DFT results

According to rev-vdW-DF2, MoReSn2S8 (Pmm2) has a unit-cell volume (Z = 1) of 248.7 Å³ and a volume per atom of 20.72 Å³. According to r²SCAN, BaMg2As2 (I4/mmm) has a unit cell volume of 258.3 Å³ and a number of formula units Z of 2. According to HSE12, niobium digermanide (NbGe2) (Pnma) has a volume of the unit cell of 200.7 Å³ and a number of formula units Z of 4. According to PBEsol, Ba2ZrNbO6 (P4/mmm) has a unit-cell volume of 141.6 Å³ and a number of atoms in the cell of 10. At the r²SCAN+U level, MgTi3O4 (R-3) shows a unit cell volume (hexagonal axes) of 521.8 Å³ and a number of formula units Z of 6. At the LDA level, Pd10SeS (P-1) shows a unit-cell volume of 172.3 Å³, a number of formula units Z of 1 and a volume per atom of 14.36 Å³. At the r²SCAN level, Sr3Pd3Ga2Sn (Amm2) shows a cell volume V of 423.1 Å³, a number of formula units Z of 2 and a volume per atom of 23.51 Å³. According to r²SCAN+rVV10, SnAs2Te4 (R-3m) has a conventional cell volume (hexagonal axes, Z = 3) of 610.9 Å³ and a volume per atom of 29.09 Å³. According to r²SCAN+rVV10, K2InSn2Cl7 (Imm2) has a cell volume (24 atoms) of 803.0 Å³ and a volume per atom of 33.46 Å³. At the r²SCAN level, RhTaO4 (Cmmm) shows a conventional cell volume of 133.8 Å³ and a number of formula units Z of 2. According to r²SCAN, PbCdSn2Sb4 (I-4) has a unit-cell volume of 608.0 Å³ and a number of atoms in the cell of 16. According to PBEsol, SrGa2B2N (I4/mmm) has a conventional cell volume (12 atoms) of 159.0 Å³.